Q: What does DFT-r2SCAN give for Y3Sc2S7 (space group Cm, #8)?
A: The elastic constant (C11) is 134 GPa, the elastic constant (C12) is 54.3 GPa, the elastic constant (C13) is 61.8 GPa, the elastic constant (C22) is 170 GPa, the elastic constant (C23) is 46.7 GPa and the elastic constant (C33) is 148 GPa.

Q: What does r2SCAN+rVV10 give for SrPbI4 (space group P2/m)?
A: The mean electron mass is 0.59 electron masses.